Simulation summary

[DFT-HSE06] NaNbSSe (space group #186): theoretical band-gap energy = 1.03 eV
[r2SCAN+U] Al2Ca2FeO13Si3 (space group #11): theoretical band-gap energy = 0.61 eV